First-principles data

Within r²SCAN+rVV10, BiLa₆As₅ [C2/m] is found to have a real part of the dielectric constant at a wavelength of 633 nm of 8.2 and an Im(ε) at 633 nm of 8.4.
Within r²SCAN, Ga₂Ru₃Hf₂ [C2/m] is found to have a real part of the dielectric constant at a wavelength of 633 nm of 13 and an Im(ε) at 633 nm of 20.
Within r²SCAN, La2IrGa [P21/m] is found to have a real part of the dielectric constant at a wavelength of 633 nm of -1.9 and an Im(ε) at 633 nm of 11.
Within r²SCAN, RuIr5Ga4 [P4/mmm] is found to have a real part of the dielectric constant at a wavelength of 633 nm of -7.1 and an Im(ε) at 633 nm of 20.